{"compound": "Ga₇Ni₉", "space_group": "Immm, orthorhombic", "method": "DFT (r2SCAN)", "magnetic moment per atom [μ_B/atom]": 0.00}
{"compound": "TaAgI₆", "space_group": "C2/c, monoclinic", "method": "r²SCAN+rVV10", "magnetic moment per atom [μ_B/atom]": 0.00}